formula	space group	method	result
CsFe3Se2O6F6	P-3m1, trigonal	r2SCAN+U	magnetic ordering (Curie) temperature 120 K; TMF 355 K; Curie–Weiss temperature -440 K; spin-wave bandwidth 57 meV
LiBa3PtO6	R-3c	r²SCAN	magnetic ordering (Curie) temperature 109 K; TMF 165 K; Curie–Weiss temperature 165 K; spin-wave bandwidth 183 meV
IrMnAsO6	P-31c, trigonal	r²SCAN	magnetic ordering (Curie) temperature 389 K; TMF 454 K; Curie–Weiss temperature 454 K; spin-wave bandwidth 100 meV
Ru2CrV5	I4/mmm, tetragonal	r²SCAN	magnetic ordering (Curie) temperature 329 K; TMF 444 K; Curie–Weiss temperature -236 K; spin-wave bandwidth 507 meV
Fe2LaGe2	I4/mmm, tetragonal	r²SCAN	magnetic ordering (Curie) temperature 675 K; TMF 1140 K; Curie–Weiss temperature 1140 K; spin-wave bandwidth 474 meV
Sc3MoO7	C2221	r2SCAN+U	magnetic ordering (Curie) temperature 7.2 K; TMF 21 K; Curie–Weiss temperature 21 K; spin-wave bandwidth 24 meV; Dsw 15 meV Å²; exchange stiffness 0.05 pJ/m
RhPtCaO6	P-31c, trigonal	r²SCAN	magnetic ordering (Curie) temperature 232 K; TMF 497 K; Curie–Weiss temperature 205 K; spin-wave bandwidth 562 meV
C14H12CuN4O4	P21/c, monoclinic	r2SCAN+rVV10	magnetic ordering (Curie) temperature 0.16 K; TMF 0.38 K; Curie–Weiss temperature 0.38 K; spin-wave bandwidth 0.40 meV